Calculated properties

[r2SCAN+rVV10] B8 MgTe: volume of the unit cell (4 atoms) = 104.0 Å³, volume per atom = 26.01 Å³
[r²SCAN] geikielite (MgTiO3) (R-3): cell volume (hexagonal axes, 30 atoms) = 306.9 Å³